DFT results

C5FeO5 (C2/c, monoclinic) (at 3 GPa) was studied in HSE06+BSE, where its energy of the lowest optically active exciton equals 2.691 eV.
Na2LiRhH6 (P-3m1) was studied in HSE06+BSE, where its energy of the lowest optically active exciton equals 3.634 eV and its real part of the complex refractive index at 589 nm with excitonic effects equals 2.063.
Within HSE06+BSE, C10H14O4Pt (P-1, triclinic) is found to have an energy of the lowest optically active exciton of 2.912 eV.